DFT results

GaSe, 2D form, bilayer, 180° twist, Se above a hollow site
functional: PBEsol+D3(BJ)
interlayer binding energy E<sub>b</sub> of the two sheets: 0.462 J m⁻²